Crystal, Space group, Functional, Net magnetic moment per formula unit [μB]
Li3Ba2US6, C2/m, r2SCAN+rVV10, 0.00